First-principles data

## HfO2 (space group Pca21), Sr on Hf's site next to Sr on Hf's site
HSE06 results
(0/-) defect level above the top of the valence band: 0.92 eV
(0/-) defect level below the bottom of the conduction band: 5.17 eV
(-/2-) defect level above the top of the valence band: 1.14 eV
(-/2-) defect level below the bottom of the conduction band: 4.94 eV
(2-/4-) defect level above the top of the valence band: 1.77 eV
(2-/4-) defect level below the bottom of the conduction band: 4.32 eV

## CsTlPuSe₃ (space group P2₁/m)
r²SCAN+rVV10 results
mh* (∥ b): 2.4 m_e
hole effective mass at 13° from the a* axis: 4.7 m_e
valence-band hole effective mass at an angle of 13° to c: 7.0 m_e

## Nb₂RhIrSn₂ (space group Pm)
r²SCAN with spin–orbit coupling results
valence-band spin-splitting energy: 0.00 meV
k-linear spin-splitting coefficient of the valence band: 0.13 eV Å
conduction-electron spin splitting: 0.00 meV

## ScMgNiIr (space group F-43m)
r2SCAN results
wavelength at the reflectance minimum: 430 nm
reflectance R(λ_dip): 35 %

## Bi₂WO₄(TeO₃)₂ (space group C2/c), vacant Te site (VTe)
r²SCAN+rVV10 with HSE06 band edges results
remark: further charges may be stable
zero-phonon line (ZPL) for electron capture at q = 0: 2.16 eV
reorganization energy for electron capture by the q = 0 defect: 1.58 eV
⟨ħω⟩ (e⁻ capture, initial q = 0): 44 meV
lower bound on the Huang–Rhys factor S for electron capture in charge state 0: 35.6
classical CC-diagram barrier to nonradiative electron trapping by a defect of charge 0: 0.05 eV

## Y₃In₅ (space group Cmmm)
r2SCAN results
formation enthalpy: -0.6 eV/atom

## Mn2FeSnN (space group P4/mmm)
r2SCAN results
number of 5p electrons per tin atom in filled states: 3.3
barycentre of the filled part of the Sn 5p band referenced to the Fermi energy: -3.79 eV
number of 2p electrons per nitrogen atom in filled states: 4.4
barycentre of the filled part of the N 2p band referenced to the Fermi energy: -6.05 eV

## RbHC₄O₄Cl₆ (space group C2/c)
r²SCAN+rVV10 results
hole mass 13° off the ab-plane normal: 2.0 m_e
mh* (∥ b): 6.0 m_e
hole band mass in a direction inclined at 13° to [100]: 15 m_e

## Sn₇Ga₂O₆ (space group C2/m)
PET-OMat-S (machine-learned potential) results
remark: without LO-TO splitting
ω_max(Γ): 421 cm⁻¹

## LaPd2Al (space group P63/mmc)
HSE06 results
calculated energy gap: 0.0 eV

## ZnPd₅As (space group P4/mmm), with the lattice vectors of MgPd₅As
HSE06 results
lowest zone-centre optic mode frequency (negative when imaginary): 78.12 cm⁻¹

## BaSrZrNbO6 (space group P3)
r2SCAN results
average volume per atom: 14 Å^3/atom

## Rb₂Zn₃(SeO₃)₄ (space group P2₁/c), geometry optimized with r2SCAN
G0W0@HSE06 results
calculated direct gap Eg^dir: 7.48 eV

## delafossite CuInO₂, at T = 300 K
r2SCAN results
frequency at 50% cumulative lattice thermal conductivity: 61 cm⁻¹
frequency at 90% cumulative lattice thermal conductivity: 150 cm⁻¹

## MgNb₂O₄(010) surface (space group Pbcm), terminated by half a layer of Mg, with 2 O beneath
r2SCAN results
workfunction: 3.0 eV

## Ba₃Lu₂Zn₅O₁₁ (space group F4̄3m)
r2SCAN results
stiffness matrix element C11: 157 GPa
stiffness matrix element C12: 85.1 GPa
stiffness matrix element C44: 55.4 GPa